Ga2Ti7O6 (C2/m) / r²SCAN / cell volume V (30 atoms) 354.6 Å³
L12 MgAg$_{3}$ / EAM (force field) / cell volume (Z = 1) 72.68 Å³ / volume per atom 18.17 Å³
wurtzite SiGe (P63mc) / PW91 / volume of the conventional unit cell (4 atoms) 88.39 Å³
rhombohedral strontium tin oxide (#167) / PBEsol / cell volume (hexagonal axes, Z = 6) 399.0 Å³
PtCu4 (I4/m) / MS-B86bl / volume of the unit cell 122.2 Å³ / number of formula units Z 2
rhombohedral Ni$_{7}$InS$_{16}$ (#148) / r²SCAN / volume of the conventional unit cell (hexagonal axes) 1155 Å³ / number of atoms in the cell 72
monoclinic SrCaZnTeO$_{6}$ (#8) / MACE-MPA-0+D3(BJ) (machine-learned potential) / unit cell volume (20 atoms) 249.6 Å³
C15 LaRu$_{2}$ (#227) / PBE / unit cell volume (Z = 8) 458.6 Å³ / volume per atom 19.11 Å³
hcp elemental barium / r²SCAN+D3(BJ) / cell volume V 127.2 Å³ / number of atoms in the cell 2 / volume per atom 63.61 Å³
cubic tritin tetranitride (#220) / PET-MAD-S 1.6 (machine-learned potential) / cell volume V 419.6 Å³ / number of formula units Z 4
hexagonal K$_{2}$PdTe (#194) / PBE / volume of the conventional unit cell 248.8 Å³ / number of formula units Z 2
cubic Mg$_{6}$WO$_{8}$ (#225) / PBEsol / unit cell volume 611.9 Å³ / number of formula units Z 4 / volume per atom 10.20 Å³
trigonal Bi$_{7}$Ru$_{16}$NbO$_{48}$ (#162) / r²SCAN / cell volume V 893.5 Å³ / number of atoms in the cell 72
orthorhombic LaZrGa$_{2}$Pb$_{2}$ (#38) / PBE / unit cell volume 310.1 Å³ / number of atoms in the cell 12
Y5CSe4 (I4/m) / r²SCAN / volume of the conventional unit cell (Z = 2) 452.1 Å³
monoclinic Pb$_{4}$S$_{2}$TeSe (#6) / r²SCAN+rVV10 / unit cell volume 237.1 Å³ / number of formula units Z 1 / volume per atom 29.64 Å³
orthorhombic TiNb$_{6}$C$_{2}$N$_{5}$ (#44) / SevenNet-0 (machine-learned potential) / unit cell volume 307.7 Å³ / number of formula units Z 2 / volume per atom 10.99 Å³
rhombohedral sodium tin trifluoride (#148) / r²SCAN+rVV10 / unit cell volume (hexagonal axes, Z = 6) 540.9 Å³ / volume per atom 18.03 Å³
KCO2F (I41cd) / r²SCAN / cell volume V 610.0 Å³ / number of atoms in the cell 40
ThNbC2 (R-3m) / r²SCAN / conventional cell volume (hexagonal axes) 174.6 Å³ / number of atoms in the cell 12
tetragonal BaZn$_{2}$SiSn (#107) / r²SCAN+SOC / cell volume (10 atoms) 230.8 Å³ / volume per atom 23.08 Å³
orthorhombic Y$_{3}$OsC (#63) / PBEsol / volume of the unit cell 406.2 Å³ / number of atoms in the cell 20 / volume per atom 20.31 Å³
rhombohedral calcium subnitride (#166) / MACE-MPA-0 (machine-learned potential) / volume of the conventional unit cell (hexagonal axes) 211.6 Å³ / number of atoms in the cell 9 / volume per atom 23.51 Å³
Ag3SbSe3 (R3c) / PBEsol / cell volume V (hexagonal axes, Z = 6) 974.7 Å³ / volume per atom 23.21 Å³
monoclinic MgSn$_{5}$Te$_{6}$ (#12) / r²SCAN+rVV10 / cell volume V 741.1 Å³ / number of formula units Z 2
monoclinic Cd$_{3}$SbBr$_{3}$ (#6) / PBEsol / unit cell volume 257.8 Å³ / number of formula units Z 1
tetragonal Cu$_{4}$OI$_{2}$ (#121) / r²SCAN+rVV10 / volume of the unit cell (154 atoms) 3160 Å³ / volume per atom 20.52 Å³
hexagonal LiSr$_{2}$SiB$_{3}$O$_{9}$ (#176) / r²SCAN / conventional cell volume 300.8 Å³ / number of atoms in the cell 32
monoclinic In$_{2}$Ga$_{3}$Al$_{3}$N$_{8}$ (#6) / rSCAN / unit cell volume 191.8 Å³ / number of atoms in the cell 16
cotunnite (plumbous chloride) (#62) / PET-OMat-S (machine-learned potential) / conventional cell volume 338.8 Å³ / number of formula units Z 4
rhombohedral Ag$_{6}$OsF$_{12}$ (#148) / r²SCAN / unit cell volume (hexagonal axes) 888.1 Å³ / number of formula units Z 3
rock-salt NaCl (Fm-3m) / PBE / volume of the unit cell (Z = 4) 186.1 Å³